DFT (r2SCAN) run on Sc4H11F in Cm finished: mean distance d_avg of the 11 nearest atoms from the Sc site = 2.120 angstrom